Simulation summary

CuPt$_{2}$Sr$_{3}$(101) (Pnma, orthorhombic) was studied in r2SCAN, where its surface energy γ equals 0.55 J/m².

NpAg$_{3}$F$_{8}$ (I4/mmm, tetragonal) was studied in r²SCAN+U, where its ε$_{2}$^inter(3 eV) equals 0.58 and its ε$_{2}$^inter(5 eV) equals 0.43.

Pb$_{3}$BaO$_{4}$(11$\bar{2}$0) (P$\bar{6}$2c, hexagonal) was studied in r2SCAN, where its surface energy γ equals 0.42 J/m².

Within r2SCAN, ZnCu$_{3}$Ti(151) (Cmcm, orthorhombic) is found to have an electron work function of 4.33 eV.

CuBa (R$\bar{3}$m, rhombohedral) was studied in r2SCAN, where its density of states within about 0.2 eV of the Fermi energy equals 0.660 states/eV per atom, its ħω_p,c equals 2.638 eV, its directionally averaged resistivity–mean free path product equals 37.06 10⁻¹⁶ Ω m², its resistivity–mean free path product in the basal plane equals 38.31 10⁻¹⁶ Ω m² and its product of resistivity and electron mean free path along the c direction equals 34.77 10⁻¹⁶ Ω m².

Within HSE06, AuHf$_{4}$S$_{8}$(001) (F$\bar{4}$3m, cubic) (film 10.4 angstroms in thickness) is found to have a calculated electronic band gap of 0.00 eV.

Within r²SCAN+rVV10, CdNaOF (P4/mmm, tetragonal) is found to have a bulk elastic modulus of 97 GPa.

MnMgSiO$_{5}$ (P$\bar{1}$, triclinic) was studied in r²SCAN+U, where its C44 equals 107 GPa, its C55 equals 93.5 GPa, its C66 equals 73.8 GPa, its C14 equals 25.0 GPa, its C15 equals 49.9 GPa and its C16 equals -59.3 GPa.